Calculated properties

## rhombohedral TlDySe₂ in R-3m
r2SCAN+rVV10 with HSE06 band edges results
p-type limit of E_F − E_V: -1.09 eV
n-type Fermi-level limit below the conduction band edge: 0.64 eV

## rhombohedral Zr₃TaN₄ in R-3m
r2SCAN results
per-atom electron population of the occupied Zr(4d) states: 2.5
E_F-referenced center of mass of the occupied Zr 4d partial DOS: -4.37 eV
per-atom electron population of the occupied Ta(5d) states: 3.3
E_F-referenced center of mass of the occupied Ta 5d partial DOS: -4.61 eV
per-atom electron population of the occupied N(2p) states: 4.1
E_F-referenced center of mass of the occupied N 2p partial DOS: -5.77 eV

## hexagonal ScZn₄Ga in P6/mmm
r2SCAN results
unscreened intraband plasma energy: 6.48 eV
lowest unscreened intraband plasma energy over electric-field directions: 5.95 eV
lowest plasmon excitation energy: 13.49 eV
Q_LSP (−ε′/ε″) at 633 nm: 0.44
solar energy absorption of an opaque layer: 32 %
luminous transmittance of a 10 nm thick film: 20 %

## tetragonal CaAg₂BiSb in P4/nmm
r2SCAN+rVV10 results
per-atom electron population of the occupied Sb(5s) states: 1.7
E_F-referenced center of mass of the occupied Sb 5s partial DOS: -9.91 eV
per-atom electron population of the occupied Sb(5p) states: 4.5
E_F-referenced center of mass of the occupied Sb 5p partial DOS: -2.96 eV

## Na(111) on a CuS(0001) substrate
r2SCAN+rVV10 results
ideal work of separation: 2.34 J/m2
shortest distance across the interface: 2.62 Å
ΔΦ (Na relative to CuS): -1.12 eV

## PtAlO2 in P63/mmc
r2SCAN results
reflectance at 450 nm: 32 %
reflectance at 550 nm: 28 %
reflectance at 633 nm: 40 %
reflectance at 650 nm: 42 %

## orthorhombic PdInSn in Fmmm
r2SCAN results
electric field gradient V_zz at Pd: -5.00 ×10²¹ V/m²
electric field gradient asymmetry η at the palladium nucleus: 0.21
absolute value of the nuclear quadrupole coupling constant of palladium: 79.8 MHz
highest Pd NQR frequency: 23.7 MHz
electric field gradient V_zz at In: -5.74 ×10²¹ V/m²
electric field gradient asymmetry η at the indium nucleus: 0.42

## Mg4Au5Al in P4/mmm
r2SCAN results
reflectance at 450 nm: 87 %
reflectance at 550 nm: 87 %
reflectance at 633 nm: 86 %
reflectance at 650 nm: 86 %